Simulation summary

According to DFT-r2SCAN, LaNiSiH [P-6m2] has a net moment of 0.00 μB/formula unit.